Compound & Symmetry & Method & Bare plasma frequency ωpl [eV] & Root-mean-square Fermi velocity [×10⁵ m/s] & Resistivity–mean free path product (ρλ) [×10⁻¹⁶ Ω m²] & Lowest plasma frequency ωp [eV] & Highest plasma frequency ωp in any direction [eV] & ρλ product along the best axis [×10⁻¹⁶ Ω m²] \\
\hline
Mo3Fe & Cmmm & r2SCAN & 6.16 & 6.25 & 8.76 & 3.35 & 7.30 & 6.60 \\